Ti2Pt2InSb (I-42d) was studied in r2SCAN shifted to the HSE06 gap, where its zero-frequency electronic refractive index equals 4.20, its electronic part of the relative permittivity (εel) equals 17.6, its RI at 589 nm equals 7.30, its long-wavelength Δn equals 0.001, its birefringence Δn at 589 nm equals 0.076 and its lowest photon energy with direct absorption coefficient α_dir ≥ 1 μm⁻¹ equals 1.57 eV.